Computed values

## BaLaZnNbO<sub>6</sub> (P1)
r2SCAN results
cell volume V: 132.5 Å³
number of formula units Z: 1

## Mg<sub>2</sub>CdZnO<sub>4</sub> (P4mm)
MACE-MPA-0 (machine-learned potential) results
conventional cell volume (8 atoms): 88.83 Å³
volume per atom: 11.10 Å³

## lanthanum hafnate (La<sub>2</sub>Hf<sub>2</sub>O<sub>7</sub>) (C2/m)
HSE06 results
cell volume (Z = 2): 393.8 Å³

## B1 tantalum carbide
r2SCAN results
unit-cell volume: 89.03 Å³
number of formula units Z: 4

## L12 TiPd<sub>3</sub>
r2SCAN results
conventional cell volume: 59.24 Å³
number of atoms in the cell: 4

## MgInAsTe (R3m)
r2SCAN+rVV10 results
cell volume (hexagonal axes, 24 atoms): 732.7 Å³
volume per atom: 30.53 Å³

## Sc<sub>4</sub>In<sub>3</sub>N<sub>7</sub> (R-3m)
PBEsol results
unit cell volume (hexagonal axes, 42 atoms): 493.0 Å³
volume per atom: 11.74 Å³

## NaFeH<sub>4</sub> (Cmmm)
LDA results
cell volume V (12 atoms): 104.9 Å³

## SnTa<sub>2</sub>TeO<sub>10</sub> (P1)
r2SCAN results
unit cell volume (Z = 1): 165.8 Å³

## Pt6GeSi2 (P-6)
PET-OMat-S (machine-learned potential) results
cell volume V (Z = 1): 136.7 Å³

## LuScO3 (C2/m)
WC results
unit-cell volume: 258.7 Å³
number of atoms in the cell: 20

## 1T-nickel ditelluride
r2SCAN results
volume of the conventional unit cell: 69.86 Å³
number of formula units Z: 1

## HgZnSi<sub>2</sub>As<sub>4</sub> (I-4)
r2SCAN+rVV10 results
cell volume V: 359.2 Å³
number of atoms in the cell: 16
volume per atom: 22.45 Å³

## Ba6MgGa (I4/mmm)
r2SCAN results
volume of the unit cell (Z = 2): 831.8 Å³
volume per atom: 51.99 Å³

## MgHfSi2O7 (C2)
PBE results
unit-cell volume: 259.0 Å³
number of atoms in the cell: 22

## Zn<sub>2</sub>BeO<sub>3</sub> (Imm2)
HSE06 results
volume of the conventional unit cell: 119.5 Å³
number of formula units Z: 2